First-principles data

compound  symmetry  functional  remark  result
LiCl  F-43m  r²SCAN0  -  cell volume V (8 atoms) 161.9 Å³
YAuPb  P63/mmc, #194  SevenNet-0 (machine-learned potential)  doubtful: it relaxed to a cell whose proportions differ from the given one's by over 8%  unit cell volume 145.2 Å³; number of atoms in the cell 6
V2SI2  Fddd, #70  r²SCAN  -  cell volume (Z = 8) 1083 Å³
Co2Pt3Ni2  I4mm, #107  PBEsol  -  cell volume (14 atoms) 176.0 Å³
BaTaO3  Pm-3m, #221  PET-OMAD-S (machine-learned potential)  -  unit cell volume 67.65 Å³; number of formula units Z 1
MgPtPdGe  Pmmm, #47  SCAN  -  cell volume V (4 atoms) 59.32 Å³
HfFeSi3  Pba2, #32  r²SCAN  -  conventional cell volume 1149 Å³; number of atoms in the cell 80
LaAsO4  Cmc21, #36  SevenNet-l3i5 (machine-learned potential)  -  volume of the conventional unit cell (Z = 4) 308.8 Å³
Li2RaZrS4  I-42m, #121  r²SCAN  -  volume of the unit cell 402.9 Å³; number of atoms in the cell 16
RbEuS2  R-3m, #166  PBEsol  -  volume of the unit cell (hexagonal axes) 332.9 Å³; number of atoms in the cell 12
LuYO3  C2, #5  r²SCAN  -  unit cell volume 1152 Å³; number of atoms in the cell 80; volume per atom 14.40 Å³
L12 Fe3Ge  -  HSE06  -  conventional cell volume (Z = 1) 51.21 Å³
Mo4NiP  P4/mcc, #124  r²SCAN  -  unit cell volume (Z = 2) 167.3 Å³
chalcopyrite MnGeAs2  -  r²SCAN+rVV10  -  volume of the unit cell (16 atoms) 370.4 Å³; volume per atom 23.15 Å³
Cs2Cd2AsBi  P4mm, #99  PBEsol  -  unit-cell volume (Z = 1) 203.6 Å³; volume per atom 33.94 Å³
cubic perovskite KMgF3  Pm-3m  PBEsol+D3(BJ)  -  unit cell volume 61.85 Å³; number of atoms in the cell 5
AlB2-type NbB2  -  LDA  -  volume of the conventional unit cell (Z = 1) 26.88 Å³
TaMo5Mn2Ru4  I4mm, #107  r²SCAN  -  conventional cell volume (Z = 2) 344.2 Å³
Pb2TiNbO6  P4/mmm, #123  MACE-MPA-0 (machine-learned potential)  -  volume of the unit cell 132.9 Å³; number of atoms in the cell 10
MgCdSn2P4  I-4, #82  r²SCAN+rVV10  -  cell volume 399.4 Å³; number of formula units Z 2
CsRbTe  F-43m  PET-OMAD-S (machine-learned potential)  -  cell volume 641.1 Å³; number of formula units Z 4
V2Se5  I4/mmm  PBE  -  unit cell volume 487.0 Å³; number of atoms in the cell 14
cubic SrTiO3  -  rVV10  -  cell volume (Z = 1) 61.50 Å³; volume per atom 12.30 Å³
α-SnSe  -  LDA  -  volume of the conventional unit cell 205.2 Å³; number of atoms in the cell 8
Cu5Co4Ni  P4/mmm, #123  PBEsol  -  volume of the unit cell 108.8 Å³; number of atoms in the cell 10
BaMoO4  I41/amd  PET-MAD-S 1.6 (machine-learned potential)  -  unit-cell volume 456.9 Å³; number of formula units Z 4
aragonite-type SrCO3  -  PET-OMat-S (machine-learned potential)  -  unit-cell volume (Z = 4) 270.3 Å³
CuSnIrS4  Imma  r²SCAN+rVV10  -  conventional cell volume 519.7 Å³; number of formula units Z 4
Ba3Al2Ge2  Immm, #71  r²SCAN  -  volume of the conventional unit cell 449.5 Å³; number of formula units Z 2
Rh4Zn3P  I4/mmm, #139  PBEsol  -  unit cell volume (16 atoms) 205.7 Å³
Hf2NS  P4/mmm, #123  PET-MAD-S 1.6 (machine-learned potential)  -  volume of the conventional unit cell (Z = 1) 57.09 Å³
SiO2  P6222, #180  PBEsol  -  unit cell volume 126.2 Å³; number of atoms in the cell 9; volume per atom 14.02 Å³